{"formula": "Ta2Te", "sg": "C2/m, No. 12", "xc": "r²SCAN", "elastic constant (C44) [GPa]": 70.8, "elastic constant (C66) [GPa]": 72.3}
{"formula": "ScHf2Zn9", "sg": "R-3m, No. 166", "xc": "r²SCAN", "elastic constant (C11) [GPa]": 188, "elastic constant (C12) [GPa]": 66.6, "elastic constant (C13) [GPa]": 73.5, "elastic constant (C33) [GPa]": 186, "elastic constant (C44) [GPa]": 62.9, "elastic constant (C14) [GPa]": -3.2}
{"formula": "HfCoCuSn", "sg": "F-43m, No. 216", "xc": "r²SCAN", "elastic constant (C11) [GPa]": 180, "elastic constant (C12) [GPa]": 137, "elastic constant (C44) [GPa]": 81.7}
{"formula": "Bi11Co2O20", "sg": "P1", "xc": "r2SCAN+U", "elastic constant (C44) [GPa]": 25.7, "elastic constant (C55) [GPa]": 38.2, "elastic constant (C66) [GPa]": 34.0, "elastic constant (C14) [GPa]": 3.1, "elastic constant (C15) [GPa]": 4.2, "elastic constant (C16) [GPa]": 0.9}